{"formula": "RbSrAuTe", "sg": "P4/mmm, tetragonal", "xc": "DFT (r2SCAN)", "density [g/cm³]": 5.26, "energy above competing phases [meV/atom]": 191, "cohesive energy [eV/atom]": 3.13}
{"formula": "GaAs", "case": "Te-vacancy pair (Te_As–V_As)", "xc": "hybrid DFT (HSE06)", "remark": "Te_As–v_As can rearrange into a lower defect", "metastable transition level above valence band (+2/+1) [eV]": 0.67, "metastable transition level below conduction band (+2/+1) [eV]": 0.68}
{"formula": "LaNb3O9", "sg": "C2, monoclinic", "xc": "DFT (r2SCAN)", "static permittivity": 170.0}
{"formula": "Ni3Al15Ge4(111) surface", "sg": "Im-3m, cubic", "case": "no spin", "xc": "DFT (r2SCAN)", "surface energy [J/m2]": 1.21}